First-principles data

Formula; Space group; Theory; Result
monoclinic CaMnP2O8; C2/m; r2SCAN+U; "EFG tensor eigenvalue Vzz for Ca -3.75 ×10²¹ V/m²; EFG asymmetry parameter η at the Ca site 0.75; magnitude of the Ca quadrupole coupling constant 3.70 MHz; highest nuclear quadrupole resonance frequency of calcium 0.744 MHz; EFG tensor eigenvalue Vzz for Mn -4.02 ×10²¹ V/m²; EFG asymmetry parameter η at the Mn site 0.13"
rhombohedral CsNaB2H8; R-3m; DFT-r2SCAN; "EFG tensor eigenvalue Vzz for Cs -5.39 ×10²¹ V/m²; EFG asymmetry parameter η at the Cs site 0.00; magnitude of the Cs quadrupole coupling constant 0.447 MHz; highest nuclear quadrupole resonance frequency of cesium 0.096 MHz; EFG tensor eigenvalue Vzz for Na 0.054 ×10²¹ V/m²; EFG asymmetry parameter η at the Na site 0.00"